Computed values

Task: estimate the r2SCAN result for MoCr2PtN [P4/mmm].
Answer: spectral width of the hyperbolic regime 0.00 eV and average interband contribution to Im(ε) in the 800–2500 nm range 38

Task: estimate the r2SCAN+SOC result for HoB₄ (holmium tetraboride) [P4/mbm] (remark: The undoped crystal's own electrons and holes change the coefficient by 10 μV/K or more up to 10²¹ per cm³ at 300 K, up to 10²¹ at 600 K and up to 10²¹ at 900 K, and the second set's often at heavier doping and lower temperature too. Those values hang on the overlap, and on giving electrons and holes the same relaxation time. r2SCAN can close a real gap).
Answer: thermoelectric power of the undoped crystal parallel to the a axis at room temperature -3 uV/K, thermoelectric power of the undoped crystal parallel to the a axis at 600 K -8 uV/K, thermoelectric power of the undoped crystal parallel to the a axis at 900 K -13 uV/K, Seebeck coefficient S_c of the undoped material at room temperature 7 uV/K, Seebeck coefficient S_c of the undoped material at 600 K 11 uV/K and Seebeck coefficient S_c of the undoped material at 900 K 14 uV/K

Task: estimate the r2SCAN result for Ba₂ScPuO₆ [Fm3̄m].
Answer: saturation magnetization 0.23 T

Q: What does r2SCAN+U give for β-Cu₅O₂(SeO₃)₂Cl₂?
A: The principal component of the electric field gradient at the selenium site is -37.4 ×10²¹ V/m², the asymmetry parameter η of the Se EFG tensor is 0.06, the principal component of the electric field gradient at the chlorine site is 8.64 ×10²¹ V/m², the asymmetry parameter η of the Cl EFG tensor is 0.85, the magnitude of the Cl quadrupole coupling constant is 17.1 MHz and the highest NQR transition frequency for Cl is 9.51 MHz.